Simulation summary

At the r2SCAN+rVV10 level, the (001) surface of tetragonal lanthanum oxide iodide (space group #129) (outermost layer I, subsurface La) shows a cleavage energy per unit area of 16.9 meV/Å² and a direction-averaged surface stress (tensile positive) of 0.1 N/m. According to r2SCAN+U+rVV10, the (001) surface of CrBr2 (space group C2/m) (ending in Br over Cr) has a cleavage energy per unit area of 13.8 meV/Å² and a direction-averaged surface stress (tensile positive) of 0.0 N/m. At the r2SCAN+rVV10 level, the (001) surface of monoclinic palladium(II) selenite (space group #11) (outermost layer Se, subsurface 2 O) shows a cleavage energy per unit area of 27.2 meV/Å² and a direction-averaged surface stress (tensile positive) of 0.0 N/m. At the r2SCAN+rVV10 level, the (0001) surface of rhombohedral Bi2Sn3Te6 (space group #166) (outermost layer Te, subsurface Bi) shows a cleavage energy per unit area of 19.3 meV/Å² and a direction-averaged surface stress (tensile positive) of 0.1 N/m. According to r2SCAN+rVV10, the (001) surface of orthorhombic Ag2Ti2P2S11 (space group #62) (outermost layer 3 S, subsurface 2 Ti) has a cleavage energy per unit area of 24.0 meV/Å² and a direction-averaged surface stress (tensile positive) of 0.1 N/m. At the r2SCAN+rVV10 level, the (001) surface of SnO (space group Cmce) (ending in Sn over O) shows a cleavage energy per unit area of 26.1 meV/Å² and a direction-averaged surface stress (tensile positive) of 0.0 N/m.